Simulation summary

When hexagonal AuAg3 in P-6m2 is calculated with r2SCAN meta-GGA, the unit-cell volume (4 atoms) is 69.57 Å³.
We ran r2SCAN meta-GGA on eta-Ti3N2 in R-3m and found that its unit cell volume (hexagonal axes, 15 atoms) is 167.1 Å³.
We ran PET-OMat-S (machine-learned potential) on trigonal Cr7Al2 in P-3m1 and found that its conventional cell volume is 112.2 Å³ and its number of formula units Z is 1.
We ran RPBE on cubic LiCaPb2 in F-43m and found that its volume of the conventional unit cell is 486.9 Å³ and its number of atoms in the cell is 16.
When orthorhombic Au4AgSb in Cmmm is calculated with DFT (PBEsol), the cell volume is 219.0 Å³ and the number of formula units Z is 2.
When trigonal CaScCu2Al2 in P-3m1 is calculated with SevenNet-0 (machine-learned potential), the volume of the conventional unit cell (Z = 1) is 114.7 Å³.
We ran WC on silicon and found that its cell volume V is 160.8 Å³ and its number of atoms in the cell is 8.
We ran DFT (PBEsol) on rhombohedral perovskite lanthanum aluminum oxide and found that its unit cell volume (hexagonal axes) is 324.9 Å³ and its number of formula units Z is 6.
When orthorhombic InPS3 in Immm is calculated with r2SCAN meta-GGA, the conventional cell volume (20 atoms) is 497.8 Å³.
We ran DFT (PBEsol) on hexagonal Co3Ni4B3 in P63mc and found that its cell volume V is 177.0 Å³ and its number of atoms in the cell is 20.
We ran r2SCAN meta-GGA on orthorhombic ZrRh in Cmcm and found that its cell volume V is 289.1 Å³ and its number of formula units Z is 8.
We ran mBEEF on tetragonal USbAs in P4/nmm and found that its cell volume (6 atoms) is 137.4 Å³.
When NaAuBr2 in R-3m is calculated with r2SCAN meta-GGA, the conventional cell volume (hexagonal axes) is 301.8 Å³, the number of formula units Z is 3 and the volume per atom is 25.15 Å³.
When ZnNi4O8 in R-3m is calculated with HSE06 hybrid DFT, the cell volume (hexagonal axes, 39 atoms) is 410.7 Å³.
We ran SevenNet-l3i5 (machine-learned potential) on tetragonal Ba3SrMg4 in P4/mmm and found that its unit cell volume (8 atoms) is 323.3 Å³.
We ran MACE-MPA-0 (machine-learned potential) on triclinic La4YAl3O12 in P-1 and found that its conventional cell volume (20 atoms) is 245.8 Å³ and its volume per atom is 12.29 Å³.